Within DFT-r2SCAN, orthorhombic Al12CoMn in Amm2, orthorhombic is found to have an absolute value of eQV_zz/h at the cobalt nucleus of 15.6 MHz and a highest Co NQR frequency of 3.04 MHz.
orthorhombic GaZn2MgBa in Imm2, orthorhombic was studied in DFT-r2SCAN, where its absolute value of eQV_zz/h at the magnesium nucleus equals 3.14 MHz, its highest Mg NQR frequency equals 0.868 MHz, its principal component of the electric field gradient at the gallium site equals 3.33 ×10²¹ V/m², its EFG asymmetry parameter η at the Ga site equals 0.67, its absolute value of eQV_zz/h at the gallium nucleus equals 13.8 MHz and its highest Ga NQR frequency equals 7.38 MHz.
Within DFT-r2SCAN, hexagonal VHfCAs in P63mc, hexagonal is found to have an absolute value of eQV_zz/h at the vanadium nucleus of 2.15 MHz, a highest V NQR frequency of 0.460 MHz, a principal component of the electric field gradient at the carbon site of 0.19 ×10²¹ V/m², an EFG asymmetry parameter η at the C site of 0.00, a principal component of the electric field gradient at the arsenic site of -7.21 ×10²¹ V/m² and an EFG asymmetry parameter η at the As site of 0.00.
Within DFT-r2SCAN, orthorhombic GaIr2MgSr2 in Ibam, orthorhombic is found to have an absolute value of eQV_zz/h at the magnesium nucleus of 1.26 MHz, a highest Mg NQR frequency of 0.371 MHz, a principal component of the electric field gradient at the gallium site of -0.89 ×10²¹ V/m², an EFG asymmetry parameter η at the Ga site of 0.70, an absolute value of eQV_zz/h at the gallium nucleus of 3.70 MHz and a highest Ga NQR frequency of 1.99 MHz.